At the SevenNet-0 (machine-learned potential) level, AgGaTe$_2$ (C2) shows a cell volume V of 254.4 Å³ and a number of atoms in the cell of 8.
At the PET-OMat-S (machine-learned potential) level, Zr2BC (R-3m) shows a cell volume V (hexagonal axes, Z = 3) of 166.0 Å³.
According to r2SCAN meta-GGA, LiMgSc$_8$Cd$_2$Zn$_4$ (P2/m) has a cell volume V (Z = 1) of 322.8 Å³.
According to PBE+U, TlNiVO$_4$ (Pnma) has a cell volume V of 315.6 Å³ and a number of formula units Z of 4.
At the PBE+D3(BJ) level, HfSSe (P3m1) shows a cell volume V (Z = 1) of 68.56 Å³.
According to HSE06 hybrid DFT, Cu$_2$CdGeTe$_3$S (Cm) has a cell volume V of 423.4 Å³ and a number of atoms in the cell of 16.
At the DFT (PBEsol) level, Ag$_4$CdAl$_3$ (P3m1) shows a cell volume V of 134.1 Å³ and a number of atoms in the cell of 8.
At the HSE06 hybrid DFT level, InAl3PAs3 (P3m1) shows a cell volume V of 188.6 Å³ and a number of atoms in the cell of 8.
According to OFR2, Ru$_2$Ir (P6$_3$/mmc) has a cell volume V of 81.86 Å³ and a number of formula units Z of 2.
At the DFT (PBE) level, Li$_8$SnAs (R$\bar{3}$m) shows a cell volume V (hexagonal axes, Z = 6) of 1031 Å³.
At the DFT (PBEsol) level, SnO$_2$ (P3$_2$21) shows a cell volume V (Z = 3) of 148.1 Å³.
According to EAM (force field), CoNi3Cu4 (P4mm) has a cell volume V (8 atoms) of 91.24 Å³.
According to DFT (PBEsol), Hf2NbN3 (Cmmm) has a cell volume V (Z = 4) of 265.6 Å³ and a volume per atom of 11.07 Å³.
At the r2SCAN+D3 level, NaBiO$_2$ (C2/c) shows a cell volume V (Z = 4) of 241.4 Å³ and a volume per atom of 15.09 Å³.
According to r2SCAN meta-GGA, Al$_4$Mo$_3$O$_3$N$_6$ (P321) has a cell volume V of 149.8 Å³ and a number of formula units Z of 1.
According to r2SCAN+rVV10, Ba$_4$SnTe$_5$ (I4) has a cell volume V of 829.0 Å³ and a number of atoms in the cell of 20.
According to PET-MAD-S 1.6 (machine-learned potential), ordered Cd$_{0.75}$Zn$_{0.25}$Te (Cmmm) has a cell volume V (16 atoms) of 440.2 Å³.
At the DFT (PBEsol) level, RbNbI6 (R-3) shows a cell volume V (hexagonal axes) of 930.2 Å³ and a number of formula units Z of 3.
At the r2SCAN+rVV10 level, Rb$_2$BaHg$_2$S$_4$ (C2/m) shows a cell volume V (18 atoms) of 535.0 Å³.
At the r2SCAN meta-GGA level, LaCoPdSb$_2$ (P4/nmm) shows a cell volume V of 210.2 Å³ and a number of formula units Z of 2.
According to r2SCANh, SrGaGeH (P3m1) has a cell volume V (4 atoms) of 76.40 Å³.
At the HISS level, ScPt$_2$Zn (I4/mmm) shows a cell volume V (8 atoms) of 124.5 Å³ and a volume per atom of 15.57 Å³.
According to r2SCAN meta-GGA, Ba2Pt2Ga3Sn (Cm) has a cell volume V (Z = 2) of 395.7 Å³ and a volume per atom of 24.73 Å³.
At the r2SCAN+rVV10 level, rhombohedral In$_2$O$_3$ shows a cell volume V (hexagonal axes, 30 atoms) of 379.2 Å³ and a volume per atom of 12.64 Å³.